Simulation summary

- TlNbOCl4 in Pbca: r2SCAN+rVV10 energy above hull 6 meV/atom, cohesive energy 4.25 eV/atom, density 4.18 g/cm³, formation energy with spin-orbit coupling -1.765 eV/atom
- GdZrF₇ in P2₁, F 1s XPS peak: HSE06 hybrid DFT binding energy from the valence band top 679.35 eV
- AuAlSe₂ in P4₂/m: r2SCAN+rVV10 calculated band gap 2.85 eV
- BaPd₃P₂ in C2/m: r2SCAN meta-GGA plasma frequency 3.24 eV, rms Fermi velocity 3.89 ×10⁵ m/s, resistivity times mean free path 20.2 ×10⁻¹⁶ Ω m², lowest plasma frequency 2.06 eV, highest plasma frequency 4.28 eV, resistivity times mean free path along best axis 12.5 ×10⁻¹⁶ Ω m²
- NaBa₄Ge₃S₁₀Cl in P6₃: r2SCAN+rVV10 shifted to the HSE06 gap refractive index at long wavelengths 2.17, electronic permittivity 4.69, refractive index at 589 nm 2.25, birefringence at long wavelengths 0.023, birefringence at 589 nm 0.024, Abbe number 18
- Zn₃Mn₉O₁₆ in P4̄m2: r2SCAN+U rms displacement along one axis at 0 K (Zn) 0.041 Å, rms displacement along one axis at 0 K (Mn) 0.039 Å, rms displacement along one axis at 0 K (O) 0.053 Å
- In0.75Al0.25As0.4375P0.5625/In0.4375Ga0.5625As on InP(001): HSE06 with spin–orbit coupling electron barrier from the first layer into the second -0.422 eV, hole barrier from the first layer into the second -0.366 eV, calculated first layer's gap 1.415 eV, calculated second layer's gap 0.627 eV
- film of F4̄3m ScPdSb(110) on I4̄2d zinc tin antimonide (110): r2SCAN+rVV10 work of separation 1.84 J/m², shortest distance across 2.68 Å, interface dipole -0.18 eV